First-principles data

* Pb2GeF8 [C2/m]: r²SCAN cell volume (Z = 2) 341.8 Å³
* CuZnW2O8 [P1, #1]: r²SCAN cell volume 132.4 Å³, number of formula units Z 1
* brezinaite (Cr3S4): PBE cell volume 237.1 Å³, number of atoms in the cell 14
* Co6Al2C [P4/mmm]: PBE cell volume 96.56 Å³, number of formula units Z 1
* LaZn3PAs2 [P-6m2, #187]: PET-MAD-S 1.6 (machine-learned potential) cell volume 195.7 Å³, number of formula units Z 1
* rhombohedral lithium niobate [R3c, #161]: SevenNet-l3i5 (machine-learned potential) cell volume (hexagonal axes) 333.6 Å³, number of formula units Z 6, volume per atom 11.12 Å³
* TiVGe2Si2 [C2, #5]: PBEsol cell volume 168.3 Å³, number of atoms in the cell 12, volume per atom 14.03 Å³
* Sb3As [R-3m]: optB86b-vdW cell volume (hexagonal axes) 698.5 Å³, number of atoms in the cell 24
* Nb3As7 [Im-3m, #229]: r²SCAN cell volume (Z = 4) 755.2 Å³, volume per atom 18.88 Å³
* Ir2B3 [P63/mmc]: LDA cell volume 99.70 Å³, number of formula units Z 2
* LiGeSeS [P-1, #2]: HSE06 cell volume 543.4 Å³, number of atoms in the cell 24
* ZrMnCoGe [F-43m, #216]: r²SCAN cell volume 216.2 Å³, number of atoms in the cell 16
* RuC3O4Br2 [Cm, #8]: r2SCAN+rVV10 cell volume 753.6 Å³, number of formula units Z 4, volume per atom 18.84 Å³
* SnGe3Si12 [R3m]: PBEsol cell volume (hexagonal axes) 1021 Å³, number of atoms in the cell 48
* PtAu [P4/mmm]: PET-OMAD-S (machine-learned potential) cell volume (Z = 1) 31.76 Å³
* Mg3Zn3S4Se2 [Cm, #8]: WC (remark: doubtful: it relaxed to a cell whose proportions differ from the given one's by over 8%) cell volume 425.0 Å³, number of atoms in the cell 24